First-principles data

We ran the Bethe-Salpeter equation (on r2SCAN's bands) on K$_2$Ti$_4$O$_9$ (space group C2/m) and found that its singlet–triplet exchange splitting of the lowest exciton is 55.8 meV, its Bethe-Salpeter binding energy E$_b$ of the first singlet exciton is 1.104 eV, its splitting between the lowest singlet and the lowest bright exciton is 270 meV and its energy difference ΔE between the first non-dark singlet state and the lowest singlet state is 0.000 meV.
When Re$_3$B$_4$C (space group P6$_3$/mmc) is calculated with r2SCAN, the ρ$_{calc}$ is 13.74 g/cm^3, the energy above the convex hull of competing phases is 122 meV/atom, the cohesive energy of the solid is 7.11 eV/atom and the electronic density of states at the Fermi level N(E$_F$) is 0.18 per eV per atom.